When Ag2BiInS4 (space group Pmn21, no. 31) (for T = 300 K) is calculated with r²SCAN+rVV10, the phononic part of the thermal conductivity is 0.49 W m-1 K-1, the isotope-pure lattice thermal conductivity (LTC) is 0.49 W m-1 K-1, the phonon thermal conductivity for a grain size of 100 nm is 0.44 W m-1 K-1, the lattice thermal diffusivity α_L is 0.31 mm²/s, the volumetric heat capacity at constant volume is 1.56 MJ/(m³ K) and the heat-capacity-weighted anharmonic linewidth (% of frequency) is 6.7. We ran HSE06+SOC on conduction electrons in Bi10O12(SeO4)3 (space group C2, no. 5) and found that its S (300 K, doping 1e+18 cm⁻³) is -524 uV/K, its S (300 K, doping 1e+19 cm⁻³) is -328 uV/K, its S (300 K, doping 1e+20 cm⁻³) is -144 uV/K and its S (300 K, doping 1e+21 cm⁻³) is -14 uV/K. We ran r²SCAN+rVV10 shifted to the HSE06 gap on AgPd3Cl8 (space group C2/m, no. 12) and found that its long-wavelength limit of the optical refractive index n_∞ is 2.40, its ε_inf is 5.77, its optical birefringence (λ → ∞) is 1.100, its optical anisotropy Δn (589 nm) is 0.988, its direct absorption onset at α = 1 μm⁻¹ is 1.66 eV and its calculated onset energy in excess of the band gap E_g is 0.25 eV. We ran r2SCAN meta-GGA on SrFePtO6 (space group P312) and found that its calculated minimum direct band gap is 0.21 eV and its calculated E_g (with SOC) is 0.00 eV.